Computed values

## monoclinic Cu<sub>2</sub>O(SeO<sub>3</sub>) (copper oxyselenite) in P2<sub>1</sub>/c, No. 14
r2SCAN+U results
unit-cell volume: 353.4 Å³
number of atoms in the cell: 28

## CdZnO2 in R3m
GGA-PBEsol results
unit-cell volume (hexagonal axes, 12 atoms): 165.4 Å³

## orthorhombic NaSrAuHgAs<sub>2</sub> in Pmma, No. 51
r2SCAN+rVV10 results
unit-cell volume (12 atoms): 294.0 Å³
volume per atom: 24.50 Å³

## hexagonal HgTe (mercury telluride) in P6<sub>3</sub>/mmc, No. 194
GGA-PBEsol results
unit-cell volume (4 atoms): 133.9 Å³
volume per atom: 33.47 Å³